DFT results

Calculations on SiTe$_{2}$ (P2$_{1}$/c) with r2SCAN yield a theoretical density of 4.36 g/cc, a decomposition energy ΔE$_{d}$ (compound minus competing phases) of 5 meV/atom and a cohesive energy of the solid of 3.17 eV atom⁻¹. In the lab, SiTe2 (phase not stated) shows a density of 4.39 g/cm³.
Calculations on TaPt$_{3}$ (Pmmn) (at 600 K) with r2SCAN yield a 50% quantile of the κ$_{L}$-weighted phonon frequency distribution of 74 cm⁻¹ and a 90% quantile of the κ$_{L}$-weighted phonon frequency distribution of 136 cm⁻¹.
Calculations on Sc2NiAs2 (P63mc) with r2SCAN yield an opaque-surface solar absorptance α$_{sol}$ of 51 %, a visible light transmission (VLT) through a 10 nm film of 30 %, an energy width ΔE of the hyperbolic window of 0.00 eV and an absorptive part ε$_{2}$ of the interband dielectric function averaged from 800 to 2500 nm of 20.
Calculations on Zr2PSe2 (R-3m) with r2SCAN+rVV10 yield a V$_{zz}$(Zr) of -1.61 ×10²¹ V/m², an asymmetry parameter η of the Zr EFG tensor of 0.00, a Zr quadrupolar coupling constant C$_{Q}$ (absolute value) of 6.87 MHz, a highest NQR transition frequency for Zr of 2.06 MHz, a V$_{zz}$(P) of -1.06 ×10²¹ V/m² and an asymmetry parameter η of the P EFG tensor of 0.00.
Calculations on conduction electrons in MgZnTe$_{2}$ (Cm) with r2SCAN with spin–orbit coupling yield a max. power factor/τ (Seebeck magnitude ≥ 100 μV/K, T = 300 K) of 1.7 ×10¹⁰ W/(m K² s) and a max. power factor/τ (Seebeck magnitude ≥ 100 μV/K, T = 600 K) of 13 ×10¹⁰ W/(m K² s).
Calculations on holes in Mg3Ta2O8 (C2/c) with HSE06 with spin–orbit coupling yield a thermoelectric power (TEP) at 300 K with doping of 1e+18 per cubic centimetre of 720 uV/K, a thermoelectric power (TEP) at 300 K with doping of 1e+19 per cubic centimetre of 522 uV/K, a thermoelectric power (TEP) at 300 K with doping of 1e+20 per cubic centimetre of 326 uV/K and a thermoelectric power (TEP) at 300 K with doping of 1e+21 per cubic centimetre of 147 uV/K.
Calculations on Sc$_{2}$NiPt$_{2}$Zn (Ibam) with r2SCAN yield a volume-specific absorption cross-section σ$_{abs}$/V of a small sphere in H₂O (400–700 nm) of 15 μm²/μm³ and a volume-specific absorption cross-section σ$_{abs}$/V of a small sphere in H₂O (700–1350 nm) of 4.3 μm²/μm³.
With RPA@r2SCAN, we obtain for RbCl (P6$_{3}$/mmc) a ΔE relative to the B1 phase of 24.71 meV/atom.
With r2SCAN, we obtain for Na$_{2}$LaAlS$_{4}$ (I$\bar{4}$2m) an E$_{form}$ of -1.7 eV atom⁻¹.
With r2SCAN, we obtain for Cs$_{4}$TlF$_{5}$ (I4) a V$_{zz}$(Cs) of -3.91 ×10²¹ V/m², an asymmetry parameter η of the Cs EFG tensor of 0.72, a Cs quadrupolar coupling constant C$_{Q}$ (absolute value) of 0.324 MHz, a highest NQR transition frequency for Cs of 0.066 MHz, a V$_{zz}$(Tl) of -16.2 ×10²¹ V/m² and an asymmetry parameter η of the Tl EFG tensor of 0.00.
Calculations on amorphous HfBaO$_{x}$ (Hf:Ba = 65:35) with r2SCAN+rVV10 (remark: a learned potential made the glass; this method failed its lab check; its conductivities tend to be low) yield an Allen–Feldman thermal conductivity κ$_{AF}$ at T = 600 K of 0.688 W m-1 K-1.
Calculations on AgCd$_{2}$GaTe$_{4}$ (I$\bar{4}$2m) (+0.5% biaxial strain in the (001) plane) with HSE06 yield a cell length a of 6.508 Å, a unit-cell edge length c of 12.55 Å, a theoretical density of 5.704 g/cc, a mean nearest-neighbour (NN) spacing of 2.716 Å, a smallest first-neighbour distance of silver of 2.830 Å and a d$_{max}$ from Ag to its first coordination shell of 2.830 Å.
With r2SCAN+rVV10, we obtain for HgZn$_{3}$ (P6$_{3}$/mmc) a volume of 17 Å³/atom.
Calculations on BaPd4B (Pnma) with r2SCAN yield a density of states at the Fermi energy of 0.22 per eV per atom.
Calculations on Ge vacancy in GeP2 (Pbam) (site 4h at 0.2 0.77 0.5) with r2SCAN+rVV10 with HSE06 band edges (remark: further charges may be stable) yield an emission bandwidth at 300 K for hole capture by a center of charge -1 of 0.23 eV.
Calculations on WMo$_{3}$ (Pm$\bar{3}$n) with r2SCAN-L yield a density of electronic states g(E) within roughly 0.4 eV on either side of the Fermi level of 0.607 states/eV per atom.